Calculated properties

## MgZrAuAg (space group F-43m, no. 216)
DFT (r2SCAN) results
minimum optical phonon frequency ω_min at the Γ point (imaginary modes negative): 81.49 1/cm

## MgGaAlO4 (space group Imma, no. 74), with the lattice vectors of MgInAlO4
hybrid DFT (HSE06) results
minimum optical phonon frequency ω_min at the Γ point (imaginary modes negative): 142.4 1/cm

## ScGaAlN3 (space group Imm2)
DFT (r2SCAN) results
minimum optical phonon frequency ω_min at the Γ point (imaginary modes negative): 142.6 1/cm

## NaS (space group P-1, no. 2)
DFT (r2SCAN) results
minimum optical phonon frequency ω_min at the Γ point (imaginary modes negative): 93.94 1/cm
average ε_∞: 3.384
long-wavelength refractive index n_∞ averaged over polarisation directions: 1.839

## InAlBi2 (space group P-4m2, no. 115)
DFT (r2SCAN) results
minimum optical phonon frequency ω_min at the Γ point (imaginary modes negative): 24.97 1/cm

## Be3SnS2Te2 (space group P3m1), at 6 GPa
PET-OMat-S (machine-learned potential) results
minimum optical phonon frequency ω_min at the Γ point (imaginary modes negative): 27.43 1/cm

## NbMo2AlC2 (space group P63/mmc, no. 194)
SevenNet-0 (machine-learned potential) results
minimum optical phonon frequency ω_min at the Γ point (imaginary modes negative): 37.13 1/cm

## Y2H2O2SeS (space group Pm)
DFT-PBEsol results
minimum optical phonon frequency ω_min at the Γ point (imaginary modes negative): 40.62 1/cm
average ε_∞: 4.616
long-wavelength refractive index n_∞ averaged over polarisation directions: 2.148

## Mg4Au4Cd3Ga (space group P-43m)
MACE-MPA-0 (machine-learned potential) results
minimum optical phonon frequency ω_min at the Γ point (imaginary modes negative): 51.29 1/cm

## Y4Al2O (space group I4/mmm, no. 139)
hybrid DFT (HSE06) results
minimum optical phonon frequency ω_min at the Γ point (imaginary modes negative): 72.06 1/cm

## Ta3Ga (space group P4/mmm, no. 123)
hybrid DFT (HSE06) results
minimum optical phonon frequency ω_min at the Γ point (imaginary modes negative): 114.1 1/cm

## MgCdSSe (space group P63mc)
DFT (r2SCAN) results
minimum optical phonon frequency ω_min at the Γ point (imaginary modes negative): 30.64 1/cm

## ZnSiBi2 (space group I-42d)
DFT (r2SCAN) results
remark: metallic, and in good metals electrons carry most of the heat; the lattice part leaves out scattering by electrons, so may be too high
minimum optical phonon frequency ω_min at the Γ point (imaginary modes negative): 35.64 1/cm
lattice thermal conductivity (κ_xx + κ_yy + κ_zz)/3 at room temperature: 9.875 W/m·K
in-plane (⊥ c) lattice thermal conductivity at room temperature: 9.937 W/m·K
c-axis κ_lat at room temperature: 9.752 W/m·K
mean κ_lat of the monoisotopic crystal at room temperature: 10.03 W/m·K

## Ca2AuCuP2 (space group P-6m2, no. 187), +1% biaxial strain in (10-10), no Poisson relaxation
SevenNet-0 (machine-learned potential) results
minimum optical phonon frequency ω_min at the Γ point (imaginary modes negative): 38.70 1/cm

## anti-NiAs-type NbN, uniaxial strain ε = +1.6% along [0001]
DFT (r2SCAN) results
minimum optical phonon frequency ω_min at the Γ point (imaginary modes negative): 174.2 1/cm
ρ_ab (phonon-limited, 300 K): 22.49 μΩ-cm
c-axis electron-phonon resistivity at room temperature: 17.61 μΩ-cm
λ_e-ph: 0.176
conduction-electron mean free path at room temperature: 15.25 nm
experimental value: unstrained NbN (cubic, Fm-3m): resistivity 58 μΩ cm; unstrained NbN (fcc, Fm-3m): resistivity 78 μΩ cm; unstrained NbN (phase not stated): electron–phonon coupling constant 0.95 (femtosecond pump-probe reflectivity)

## In6Al2P5As3 (space group Cm)
DFT (r2SCAN) results
minimum optical phonon frequency ω_min at the Γ point (imaginary modes negative): 47.85 1/cm